First-principles data

- FeRuIrSi (F4̄3m, No. 216): DFT-r2SCAN formation energy -0.45 eV/atom
- ordered Hg₀.₅Zn₀.₅Te (P4̄m2, No. 115): r2SCAN+rVV10 formation energy -0.34 eV/atom
- Mg3AsN (R-3c): DFT-r2SCAN formation energy -0.89 eV/atom
- Li₂Cr₂PaO₇ (Cm, No. 8): r2SCAN+U formation energy -2.68 eV/atom
- FeAl₂O₄ (Fd3̄m, No. 227): DFT-r2SCAN formation energy -2.74 eV/atom; vs experiment: formation enthalpy -1995.3 kJ/mol, or -2.9543 eV/atom (298 K)
- TmPdSn (P6̄2m, No. 189): DFT-r2SCAN formation energy -0.98 eV/atom
- CoRh5Pt6 (Immm): DFT-r2SCAN formation energy -0.04 eV/atom
- La3IrO7 (Cmcm): DFT-r2SCAN formation energy -2.86 eV/atom
- HgZnSn2Sb4 (I-4): DFT (LDA) formation energy 0.01 eV/atom
- Ta₂Fe₅SiB₂ (P4/mbm, No. 127): DFT-r2SCAN formation energy -0.35 eV/atom
- CsRbMoS₄ (P2₁/m, No. 11): r2SCAN+rVV10 formation energy -1.16 eV/atom
- La₆RhIr₂N (R3, No. 146): DFT-r2SCAN formation energy -0.78 eV/atom
- LiEuH₃ (Pm3̄m, No. 221): DFT-r2SCAN formation energy -0.60 eV/atom
- MgIn3 (I4/mmm): WC formation energy -0.07 eV/atom
- BiSbOS2 (P4/nmm): SevenNet-l3i5+D3(BJ) (machine-learned potential) formation energy -0.76 eV/atom
- Ba₂WO₅ (Pnma, No. 62): r2SCAN+D3(BJ)-ATM formation energy -2.99 eV/atom
- Ba4Mg3H14 (P-62m): DFT-r2SCAN formation energy -0.47 eV/atom
- ZrPt₂In (P4₂/mmc, No. 131): DFT-HSE06 (remark: doubtful: it includes the strain energy of another functional's geometry) formation energy -0.87 eV/atom
- CuFe₂O₂F₄ (P4₂/mnm, No. 136): r2SCAN+rVV10 formation energy -2.02 eV/atom
- RbCuTiS₃ (P2₁/m, No. 11): DFT-r2SCAN formation energy -1.30 eV/atom
- Ti₂MoGe₆ (C222, No. 21): DFT-r2SCAN formation energy -0.30 eV/atom
- Y12AuTa3O28 (P2): r2SCANh formation energy -3.47 eV/atom
- PbVO₂(SeO₃)F (Pbca, No. 61): revPBE formation energy -1.59 eV/atom
- Ba3Ga2Al4 (P-6m2): DFT-r2SCAN formation energy -0.37 eV/atom
- CsPOS₂ (Immm, No. 71): r2SCAN+rVV10 formation energy -1.36 eV/atom
- Ni₃Cu₂Al₄Ge₂ (P3̄m1, No. 164): DFT-r2SCAN formation energy -0.30 eV/atom
- Er₆Ga₂Al (Pnma, No. 62): r2SCAN+rVV10 formation energy -0.47 eV/atom
- Rb₂SnS₃ (C2/m, No. 12): r2SCAN+rVV10 formation energy -1.12 eV/atom
- Ag5VS4F2 (Amm2): DFT-r2SCAN formation energy -0.71 eV/atom
- YScPdCu (Amm2): DFT (LDA) (remark: doubtful: it includes the strain energy of another functional's geometry) formation energy -0.54 eV/atom
- RbIrAs (P4/nmm): optB86b-vdW formation energy -0.36 eV/atom
- Al₃TaO₇ (C222₁, No. 20): r2SCAN+rVV10 formation energy -2.87 eV/atom